crystal  symmetry  system  method  remark  result
BaMnP (100)  P4/nmm, No. 129  5.7 Å thick film  HSE06  doubtful: it includes the strain energy of another functional's geometry  surface energy per unit area 0.72 J/m^2
Ac4MgCr3O12  P-1  -  r2SCAN+U  -  oxygen 2p occupation number per atom 4.9; normalized first moment of the occupied O 2p projected density of states about the VBM -3.08 eV